DFT results

Co5Ti (Amm2); GGA-PBEsol; unit cell volume: 130.9 Å³; number of formula units Z: 2; volume per atom: 10.91 Å³
Nb₂Fe (I4/mcm); r2SCAN meta-GGA; unit cell volume: 191.0 Å³; number of atoms in the cell: 12; volume per atom: 15.92 Å³
Mg4CoFe10O20 (C2/c); r2SCAN+U; unit-cell volume (140 atoms): 1473 Å³
hcp Y (P6₃/mmc); HSE06 hybrid DFT; unit-cell volume: 67.42 Å³; number of atoms in the cell: 2; volume per atom: 33.71 Å³
Cd₅In₂Te₈ (I4̄m2); r2SCAN+rVV10; unit-cell volume: 1048 Å³; number of formula units Z: 2
RbLiZnTe2 (P3m1); optB86b-vdW; conventional cell volume (5 atoms): 153.3 Å³
TiPt8 (I4/mmm); EAM (force field); unit cell volume: 274.2 Å³; number of atoms in the cell: 18; volume per atom: 15.23 Å³
ScNbSe₂Te₂ (Pmn2₁); PBE+D3(BJ); conventional cell volume: 304.8 Å³; number of formula units Z: 2
CdHgZn3O5 (R3m); MACE-MPA-0 (machine-learned potential); unit-cell volume (hexagonal axes): 430.0 Å³; number of atoms in the cell: 30
CaRhIn (Pnma); MACE-MPA-0 (machine-learned potential); cell volume (12 atoms): 269.3 Å³
Cd₇HgSeTe₇ (Pmm2); r2SCAN meta-GGA; unit cell volume: 553.0 Å³; number of atoms in the cell: 16
CdHgS2 (R-3m); DFT-LDA; volume of the unit cell (hexagonal axes, 12 atoms): 233.1 Å³